Calculated properties

Within PBEsol+DMFT, CdPtRh2O6 (space group Cmmm) is found to have a largest lasting magnetic moment of any d shell in the paramagnetic regime of 0.176 Bohr magnetons and a highest instantaneous on-site magnetic moment of the d electrons of 1.211 Bohr magnetons. L12 Fe3Pt (space group Pm-3m) was studied in r²SCAN+DMFT at 600 K with a fixed double counting, where its magnetic-ion contribution to the states at the poorer edge of the DMFT gap (0 if there is no gap or a wide band sets it) equals 0.00 % and its mean persistent Fe moment (DMFT) equals 1.90 Bohr magnetons. the bct In(110)/rhombohedral MgCO3(10-14) interface was studied in r²SCAN+rVV10, where its smallest cross-interface atomic separation equals 2.83 Å and its interface dipole Δ equals 0.232 eV. Within r²SCAN, AgCr4SnSe8 (space group F-43m) is found to have a silver 4d density of states at the Fermi energy per eV per silver atom of 0.021, a chromium 3d density of states at the Fermi energy per eV per chromium atom of 0.34, a tin 5s density of states at the Fermi energy per eV per tin atom of 0.53, a tin 5p density of states at the Fermi energy per eV per tin atom of 0.075 and a selenium 4p density of states at the Fermi energy per eV per selenium atom of 0.17. NaMoP2O7 (space group P21/c) was studied in r²SCAN+U shifted to the HSE06 gap, where its refractive index in the long-wavelength limit equals 1.73, its high-frequency dielectric constant equals 2.98, its refractive index at 589 nm equals 1.75, its long-wavelength birefringence equals 0.033, its Δn at 589 nm equals 0.037 and its Abbe coefficient equals 43. V4O3F9 (space group P1) was studied in r²SCAN+U, where its calculated direct band gap equals 1.20 eV. Si (space group P21/m) was studied in r²SCAN, where its lowest optical-branch frequency at the BZ center (negative for an imaginary mode) equals 89.39 cm^-1. Within r²SCAN+U, Ca2MnIrO6 (space group C2/m) is found to have an E_f of -2.22 eV atom⁻¹. VSi (space group Pnma) was studied in optB88-vdW, where its electronic density of states near the Fermi level (within about 0.2 eV) equals 0.884 states/eV per atom. MgHg3S4 (space group P-43m) was studied in LDA, where its lowest optical-branch frequency at the BZ center (negative for an imaginary mode) equals 20.39 cm^-1. a TaNbMo2(110) slab (space group P4/mmm) (4.5 Å thick film) was studied in PET-MAD-S 1.6 (machine-learned potential), where its specific surface energy equals 2.74 J/m². Within r²SCAN+rVV10, a-Sb22Te65Se13 (at.%) (remark: a learned potential made the glass) is found to have a dens. of 5.750 g/cm³, a Young's modulus of 19.587 GPa, a mean number of nearest neighbours of 2.477, a mean bond distance of 2.833 Å and a ΔEf of 0.021 eV atom⁻¹. TiCoCu (space group I4mm) (at 7.5 GPa) was studied in GGA-PBEsol, where its volume equals 11.8 Å³/atom. Within r²SCAN and r²SCAN+rVV10, Zr(SeO3)2 (space group P-3m1) (remark: has imaginary modes) is found to have a high-frequency dielectric constant of 3.68, a refraction index of 1.92, a birefringence Δn of 0.274, a sub-gap reflectivity R of 0.099, an electronic polarisability of 15.8 Å³ per formula unit and a wavenumber of the highest-lying longitudinal polar phonon of 972 cm^-1. Within r²SCAN+U, Cu3ZnCr4O12 (space group Im-3) is found to have a mean Bader effective charge QB of Cu of 1.25 e, a mean Bader effective charge QB of Zn of 1.39 e, a mean Bader effective charge QB of Cr of 1.99 e and a mean Bader effective charge QB of O of -1.09 e. Ni2CuIn4 (space group R-3m) (keeping the Ni2CuSn4 lattice) was studied in r²SCAN, where its second-order elastic constant C33 equals 109.4 GPa, its second-order elastic constant C44 equals 38.20 GPa, its ν_VRH equals 0.376, its polycrystalline longitudinal sound velocity equals 3.885 km s⁻¹, its polycrystalline transverse sound velocity equals 1.734 km s⁻¹ and its ΘD (elastic) equals 219.7 K. Na3PtSc3O8 (space group R-3m) was studied in r²SCAN, where its me* (∥ ab) equals 0.78 m_0 and its me*[001] equals 1.7 m_0. Within r²SCAN, Mn4Ir2AlB2 (space group Cmmm) is found to have a shear modulus of 126 GPa and a Young's modulus of 305 GPa. Within r²SCAN+rVV10, F-43m CdSe(110) on P-4m2 AlInAs2(112) [zincblende (110)], fit 2 is found to have an interfacial work of separation of 1.30 J/m², a min. cross-interface atomic distance of 2.44 Å and an interface dipole Δ of -0.02 eV. Within DD-RSH-CAM, a Li atom occupying a Sr lattice site in Sr4Hf3SnO12 (space group P-1) (Wyckoff position 2i (0.01, 0.52, 0.25)) is found to have a (0/+) defect level above the top of the valence band of 1.60 eV, a (0/+) defect level below the bottom of the conduction band of 5.67 eV, a (-/0) defect level above the top of the valence band of 1.89 eV and a (-/0) defect level below the bottom of the conduction band of 5.37 eV. Within DD-RSH-CAM, a S vacancy in Cs3Tb2DyS6 (space group C2/m) (Wyckoff position 4i (0.23, 0, 0.68)) (remark: further charges may be stable; 4f levels left out) is found to have a (+/2+) defect level above the top of the valence band of 2.54 eV, a (+/2+) defect level below the bottom of the conduction band of 1.15 eV, a (0/+) defect level above the top of the valence band of 3.45 eV and a (0/+) defect level below the bottom of the conduction band of 0.23 eV. Within r²SCAN, Pd2MnAl (space group P4/mmm) is found to have a Re εr at 633 nm wavelength of -1.3 and an imaginary permittivity ε″ at 633 nm of 13. Within GGA-PBEsol, a neutral Sr vacancy in SrMgPt2Si2 (space group P-3m1) (54-atom cell, from the pure elements) is found to have a ΔEf of 3.83 eV. Within r²SCAN+rVV10, Im-3m W(110) on P63mc InN(10-10) (remark: this method failed a lab check: work of separation) is found to have an interfacial work of separation of 3.17 J/m².